Task: estimate the GGA-PBEsol result for orthorhombic Mg3RhGa2 (Immm) (remark: without LO-TO splitting).
Answer: highest zone-center phonon 300 cm-1

Task: estimate the r2SCAN meta-GGA result for triclinic HBO2 (P1) (remark: without LO-TO splitting).
Answer: highest zone-center phonon 3355 cm-1

Task: estimate the r2SCAN meta-GGA result for orthorhombic Cd2ZrO4 (Pbam) (lattice parameters set to Ca2ZrO4 values) (remark: without LO-TO splitting).
Answer: highest zone-center phonon 613 cm-1

Task: estimate the r2SCAN+rVV10 result for monoclinic Cs3BP2 (C2/c) (remark: without LO-TO splitting).
Answer: highest zone-center phonon 1138 cm-1

Task: estimate the GGA-PBEsol result for monoclinic MgMoSe4 (P2/c) (remark: without LO-TO splitting).
Answer: highest zone-center phonon 267 cm-1

Q: What does GGA-PBEsol give for tetragonal Mg2PbGeSb4 (I-4) (remark: without LO-TO splitting)?
A: The highest zone-center phonon is 262 cm-1.

Q: What does PET-MAD-S 1.6+D3(BJ) (machine-learned potential) give for BSF (P21/m) (remark: without LO-TO splitting)?
A: The highest zone-center phonon is 1225 cm-1.

Q: What does HSE06 hybrid DFT give for Hf3Ta3GeSi2 (P-62m) (remark: without LO-TO splitting)?
A: The highest zone-center phonon is 350 cm-1.

Task: estimate the r2SCAN meta-GGA result for LiZn(SO4)F (Pnma) (remark: without LO-TO splitting).
Answer: highest zone-center phonon 1201 cm-1

Task: estimate the GGA-PBEsol result for TaAu2Cu (P4mm) (remark: without LO-TO splitting).
Answer: highest zone-center phonon 219 cm-1

Task: estimate the SevenNet-l3i5 (machine-learned potential) result for CdZn4Se2Te3 (R3m) (on the lattice of CdZn4S2Te3) (remark: without LO-TO splitting).
Answer: highest zone-center phonon 213 cm-1

Q: What does PET-OMAD-S (machine-learned potential) give for Ti2Zr4N3 (Cm) (remark: without LO-TO splitting)?
A: The highest zone-center phonon is 560 cm-1.

Task: estimate the GGA-PBEsol result for orthorhombic BaMo2O4 (Imma) (remark: without LO-TO splitting).
Answer: highest zone-center phonon 563 cm-1

Task: estimate the GGA-PBEsol result for rhombohedral CuGaW2O6 (R3) (remark: without LO-TO splitting).
Answer: highest zone-center phonon 641 cm-1

Task: estimate the r2SCAN+rVV10 result for tetragonal BaAg4Br6 (I-42m) (remark: has imaginary modes; without LO-TO splitting).
Answer: highest zone-center phonon 181 cm-1

Q: What does GGA-PBEsol give for BiMoN3 (Cmcm) (-3% biaxial strain in the (001) plane) (remark: without LO-TO splitting)?
A: The highest zone-center phonon is 868 cm-1.